ordered Mg0.25Cd0.75S0.75Se0.25 [P3m1], +1.2% biaxial strain in the (0001) plane by r²SCAN => ε_s 8.6
Ba2AlSiP [P21/m] by r²SCAN => reciprocal of the direction-averaged inverse hole effective mass 0.306 m_e, shear modulus (VRH average) 15.37 GPa, E_VRH 39.65 GPa, Poisson's ratio (Hill) 0.290, polycrystalline P-wave velocity 3.761 km s⁻¹
BaNiN3 (barium nickel nitride) [C2/m], free carriers (electrons) by r2SCAN+SOC (remark: The undoped crystal's own electrons and holes change the coefficient by 10 μV/K or more up to 10¹⁹ per cm³ at 600 K and up to 10²⁰ at 900 K, and the second set's often at heavier doping and lower temperature too. Those values hang on the gap, and on giving electrons and holes the same relaxation time. r2SCAN usually makes a gap too narrow. HSE06 gives these bands a gap of 1.66 eV; The electrons are so heavy that they may hop rather than move in bands, which the calculation assumes) => thermopower at 300 K for a doping level of 1e+18 cm⁻³ -718 μV K⁻¹, thermopower at 300 K for a doping level of 1e+19 cm⁻³ -519 μV K⁻¹, thermopower at 300 K for a doping level of 1e+20 cm⁻³ -322 μV K⁻¹, thermopower at 300 K for a doping level of 1e+21 cm⁻³ -128 μV K⁻¹
Ta2Ni8Cu2Zn5Al3 [P-6m2] by r²SCAN => rigidity modulus 40 GPa, Young's modulus (Y) 111 GPa
LaPd2Zn2 intermetallic [I4/mmm] by r²SCAN => net magnetic moment μ 0.00 Bohr magnetons per atom
SrTiN2 [P4/nmm], Eu on Sr's site by r2SCAN with HSE06 band edges => number of unpaired spins in charge state +1 6, number of unpaired spins in charge state 0 7
ThNBr [P4/nmm], holes by r2SCAN+SOC => largest ratio of power factor to scattering time at 300 K 34 ×10¹⁰ W/(m K² s), largest ratio of power factor to scattering time at 600 K 64 ×10¹⁰ W/(m K² s), largest ratio of power factor to scattering time at 900 K 78 ×10¹⁰ W/(m K² s)
TlFeSe2 (thallium iron selenide) [C2/m] by GGA-PBEsol (remark: not the ground state; doubtful) => closest atom–atom distance 2.230 Å
Rb2Pa2O5F2 [I4/mmm] by r2SCAN shifted to the HSE06 gap+SOC => threshold energy for direct absorption of 1 per micrometer 4.86 eV, calculated absorption edge offset above E_g 0.77 eV, threshold energy for direct absorption of 10 per micrometer 5.54 eV, linear absorption coefficient (direct transitions, 589 nm) 0.00 per μm, maximum theoretical PV efficiency for a 0.5-micrometer-thick absorber (direct absorption only) 0.0 %
Mn3(BO3)2 [Pnnm] by PBEsol+U (remark: without LO-TO splitting) => maximum zone-center phonon frequency (no LO-TO splitting) 1255 1/cm
Rh8Ni intermetallic [I4/mmm], (110) slab, 16.9 Å film by r2SCAN+rVV10 => workfunction 5.22 eV
CrAm2TaO6 (chromium americium tantalum oxide) [C2/m] by r2SCAN+U => number of 3d electrons per chromium atom in filled states 4.1, band center ε_3d − E_F of occupied Cr states -4.69 eV, number of 6d electrons per americium atom in filled states 0.9, band center ε_6d − E_F of occupied Am states -6.23 eV, number of 5f electrons per americium atom in filled states 6.8, band center ε_5f − E_F of occupied Am states -0.36 eV
ReO2F3 [P21/c] by r2SCAN+rVV10 shifted to the HSE06 gap => threshold energy for direct absorption of 1 per micrometer 5.32 eV, calculated absorption edge offset above E_g 0.02 eV, threshold energy for direct absorption of 10 per micrometer 5.37 eV, linear absorption coefficient (direct transitions, 589 nm) 0.00 per μm, maximum theoretical PV efficiency for a 0.5-micrometer-thick absorber (direct absorption only) 0.0 %
Ti4ZnAl11 intermetallic [P4mm] by r²SCAN => volume 15.5 Å3/atom
GeVTe3 [R-3], on the lattice of GeCrTe3 by PBEsol+DMFT => largest paramagnetic-state d-shell local moment at long times 2.645 μB, maximum short-time (τ = 0) d-shell moment 2.967 μB
RbFeMo2O8 (rubidium iron molybdenum oxide) [P-3], (10-10) slab, 4.9 Å film by HSE (remark: not the ground state) => surface EA 5.42 eV
Ni5PdPt6 intermetallic [Immm] by r²SCAN => Drude plasma energy ħΩ_p 5.56 eV, √⟨v_F²⟩ 4.01 ×10⁵ m/s, product of resistivity and mean free path 8.18 ×10⁻¹⁶ Ω m², minimum plasma energy ħω_p 4.97 eV, ω_p,max 5.92 eV, ρ × λ (best axis) 7.52 ×10⁻¹⁶ Ω m²
Bi2MgO5 [Pbca] by r2SCAN+rVV10 => rigidity modulus 47 GPa, Young's modulus (Y) 121 GPa
NiPd3 [I4/mmm] by r²SCAN => bulk resistivity times mean free path along the axis where the product is largest 9.55 ×10⁻¹⁶ Ω m², degree of spin polarization of the current -6 %
BaY [P-3m1] by HSE => formation energy per atom 0.19 eV/atom
C10H12ClNO2 [P-1] by r2SCAN+rVV10 => hole mass m_h at 28 degrees from [01−1] 3.0 m_e, hole mass m_h at 27 degrees from [110] 7.2 m_e, hole mass m_h at 26 degrees from [1−1−1] 19 m_e
MgScTiCSn [Pmmm], +2.25% uniaxial strain along [010] by MACE-MPA-0 (machine-learned potential) => lowest optical-branch frequency at the BZ center (negative for an imaginary mode) 99.81 1/cm
Ba2Pd4ZnAs3 (barium palladium zinc arsenide) [P-4m2] by r²SCAN => ⟨V_Bader⟩(Ba) 24.3 Å³, ⟨V_Bader⟩(Pd) 20.3 Å³, ⟨V_Bader⟩(Zn) 15.2 Å³, ⟨V_Bader⟩(As) 21.3 Å³
ZnO [F-43m] by HSE => calculated VBM–CBM gap 2.41 eV; vs measured: band gap = 3.27 eV (zinc blende)
ScGaAlN3 (scandium gallium aluminum nitride) [I4mm], at 2.5 GPa by r²SCAN => lowest optical-branch frequency at the BZ center (negative for an imaginary mode) 134.0 1/cm, directionally averaged lattice thermal conductivity κ_L at 300 K 5.769 W/(m K), κ_L perpendicular to c at 300 K 6.612 W/(m K), κ_L,c(300 K) 4.082 W/(m K), mean κ_lat of the monoisotopic crystal at T = 300 K 5.777 W/(m K)
HfPdSb [P-62m], +0.5% biaxial strain in the (0001) plane by LAK => density of states within about 0.2 eV of the Fermi energy 0.733 states/eV per atom
Cu2IrO6 (copper iridium oxide) [Pnnm] by r²SCAN => Drude plasma energy ħΩ_p 1.83 eV, √⟨v_F²⟩ 1.58 ×10⁵ m/s, product of resistivity and mean free path 25.9 ×10⁻¹⁶ Ω m², minimum plasma energy ħω_p 1.29 eV, ω_p,max 2.39 eV, ρ × λ (best axis) 15.5 ×10⁻¹⁶ Ω m²
LiSrBS3 (100) [Pnma], top layer a half layer of Li, then S, from the bulk band edges by r²SCAN => surface EA 2.68 eV
KMg4Bi3 intermetallic [P4/mmm] by r2SCAN shifted to the HSE06 gap+SOC => long-wavelength refractive index 3.42, high-frequency dielectric constant 11.7, RI at 589 nm 3.96, long-wavelength birefringence 0.132, refractive-index anisotropy at 589 nm 0.093, threshold energy for direct absorption of 1 per micrometer 0.74 eV
K2PuAs2O6 [C2/m] by r²SCAN => Pu-site μ_spin magnitude (incl. SOC) 3.37 μB, net spin moment with SOC 3.83 μB per formula unit
Pd2Si (palladium silicide) [I4/mmm] by r²SCAN => spin polarization P of the electric current (P < 0 for minority spin) 0.00 %, minimum plasma energy ħω_p over all directions 6.22 eV, maximum plasma frequency over all directions 8.59 eV, ρλ 9.9 10⁻¹⁶ Ω m², resistivity–mean free path product along the most favorable axis 6.7 10⁻¹⁶ Ω m², ρ_0λ along the worst transport axis 13.0 10⁻¹⁶ Ω m²
LiB13C2 [Imma] by r²SCAN => centre of the most intense infrared absorption band 1675 1/cm, I_IR of the strongest band 2543 km/mol, infrared intensity sum 5714 km/mol, highest polar LO phonon frequency 1720 1/cm